DFT results

formula & symmetry & method & remark & result \\
\hline
Cd$_{3}$Ni$_{3}$S$_{4}$ & #6 & PBEsol & - & volume of the unit cell (10 atoms) 192.1 Å³ \\
CrNdLaO$_{4}$ & #107 & SevenNet-0 (machine-learned potential) & - & unit cell volume 206.0 Å³; number of atoms in the cell 14; volume per atom 14.71 Å³ \\
Au$_{8}$TiZr & #83 & N12 & - & conventional cell volume 173.1 Å³; number of atoms in the cell 10 \\
IrOs$_{2}$Nb & #123 & r2SCAN & - & unit cell volume (4 atoms) 59.40 Å³ \\
lithium nickel dioxide (LiNiO$_{2}$) & #14 & HSE06 & - & conventional cell volume 66.46 Å³; number of atoms in the cell 8; volume per atom 8.307 Å³ \\
FePdOTe & #129 & HSE06 & doubtful: it relaxed to a cell whose proportions differ from the given one's by over 8% & unit cell volume 138.8 Å³; number of formula units Z 2 \\
Sn$_{3}$CuBa & #107 & HSE06 & - & cell volume V 270.6 Å³; number of atoms in the cell 10 \\
AlBN$_{2}$ & #156 & WC & - & unit-cell volume 32.98 Å³; number of atoms in the cell 4 \\